First-principles data

1. Li2CrMoO4 in R-3m: r²SCAN+U magnetic moment per formula unit 0.00 μB
2. Sc5Sb4Se in I4/m: r²SCAN+rVV10 magnetic moment per formula unit 0.00 μB